Calculated properties

With r2SCAN, we obtain for NbCo2Pt (space group I-4m2, no. 119) a calculated density of 12.43 g/cm^3, an energy relative to competing phases of 47 meV per atom, a cohesive energy of 5.70 eV/atom and a DOS at the Fermi level of 0.49 per eV per atom.
With r²SCAN+rVV10, we obtain for K3Ti2O4F3 (space group Fmm2, no. 42) a calculated density of 3.43 g/cm^3, an energy relative to competing phases of 51 meV per atom and a cohesive energy of 5.36 eV/atom.
Calculations on ordered CaGa0.5Al0.5Si (space group P-6m2, no. 187) with r²SCAN+rVV10 yield a calculated density of 2.98 g/cm^3, an energy relative to competing phases of 12 meV per atom, a cohesive energy of 3.97 eV/atom and a DOS at the Fermi level of 0.41 per eV per atom.
With r²SCAN+rVV10, we obtain for RbCl3 (space group P63/mmc, no. 194) a calculated density of 2.84 g/cm^3, an energy relative to competing phases of 92 meV per atom and a cohesive energy of 2.40 eV/atom.
With r²SCAN+rVV10, we obtain for LiAgTe (space group F-43m, no. 216) a calculated density of 5.70 g/cm^3 and a cohesive energy of 3.04 eV/atom.
Calculations on UZrO4 (space group P4/mmm) with r2SCAN yield a calculated density of 8.85 g/cm^3 and a cohesive energy of 7.36 eV/atom.
Calculations on CsLiSO4 (space group P4/nbm, no. 125) with r2SCAN yield a calculated density of 3.11 g/cm^3, an energy relative to competing phases of 106 meV per atom and a cohesive energy of 4.32 eV/atom.
Calculations on Sn8Si17O32S18 (space group P-3m1) with r²SCAN+rVV10 yield a calculated density of 3.15 g/cm^3 and a cohesive energy of 5.52 eV/atom.
Calculations on Ni8Bi8SI (space group P4, no. 75) with r²SCAN+rVV10 yield a calculated density of 9.54 g/cm^3, an energy relative to competing phases of -3 meV per atom, a cohesive energy of 3.70 eV/atom and a DOS at the Fermi level of 0.51 per eV per atom.
With r2SCAN, we obtain for MgHSCl (space group Pmn21, no. 31) a calculated density of 2.20 g/cm^3, an energy relative to competing phases of -4 meV per atom and a cohesive energy of 3.37 eV/atom.
Calculations on CoBeB (space group Pmn21, no. 31) with PBEsol yield a calculated density of 5.29 g/cm^3 and a DOS at the Fermi level of 0.03 per eV per atom.
With r²SCAN+U, we obtain for ordered NiBr0.5Cl1.5 (space group R-3m, no. 166) a calculated density of 3.94 g/cm^3 and an energy relative to competing phases of 8 meV per atom.
Calculations on VO (space group Pmmn, no. 59) with r²SCAN+U yield a calculated density of 5.55 g/cm^3 and an energy relative to competing phases of -13 meV per atom. In the lab, VO (Fm-3m) shows a density of 5.758 g/cm³.
Calculations on KAuO2 (space group C2/c) with r2SCAN yield a calculated density of 5.57 g/cm^3, an energy relative to competing phases of 15 meV per atom and a cohesive energy of 3.36 eV/atom. When KAuO2 (Pmmm) is measured, the density is 7.06 g/cm³ (X-ray powder diffraction).
With r2SCAN, we obtain for Lu2YPt2 (space group P4/mbm, no. 127) a calculated density of 12.19 g/cm^3, an energy relative to competing phases of 57 meV per atom, a cohesive energy of 5.96 eV/atom and a DOS at the Fermi level of 0.48 per eV per atom.
Calculations on Pt2Pb (space group Fd-3m, no. 227) with r2SCAN yield a calculated density of 17.29 g/cm^3, an energy relative to competing phases of 43 meV per atom, a cohesive energy of 4.89 eV/atom and a DOS at the Fermi level of 0.44 per eV per atom.
With r2SCAN, we obtain for SnMo4S8 (space group F-43m) a calculated density of 5.15 g/cm^3, an energy relative to competing phases of 69 meV per atom and a cohesive energy of 4.63 eV/atom.
With r2SCAN, we obtain for BaAg2Ge2 (space group I4/mmm) a calculated density of 7.20 g/cm^3, an energy relative to competing phases of 17 meV per atom, a cohesive energy of 3.47 eV/atom and a DOS at the Fermi level of 0.35 per eV per atom.
With r²SCAN+U, we obtain for Mg4MnO5 (space group R-3m, no. 166) a calculated density of 4.00 g/cm^3 and an energy relative to competing phases of 11 meV per atom.
Calculations on Li4Mn3O8 (space group F222, no. 22) with r²SCAN+U yield a calculated density of 4.12 g/cm^3.
With r2SCAN, we obtain for Ba2MgF6 (space group I4/mmm, no. 139) a calculated density of 5.15 g/cm^3, an energy relative to competing phases of 6 meV per atom and a cohesive energy of 5.30 eV/atom.
Calculations on ordered Ga0.5Al0.5 (space group P4/nmm, no. 129) with PBEsol yield a calculated density of 4.77 g/cm^3 and a DOS at the Fermi level of 0.38 per eV per atom.
Calculations on InAlAs2 (space group Pmc21) with r²SCAN+rVV10 yield a calculated density of 4.80 g/cm^3, an energy relative to competing phases of 13 meV per atom and a cohesive energy of 3.60 eV/atom.
Calculations on Hg3TaF6 (space group P-31m) with rev-vdW-DF2 yield a calculated density of 8.58 g/cm^3 and a DOS at the Fermi level of 0.09 per eV per atom.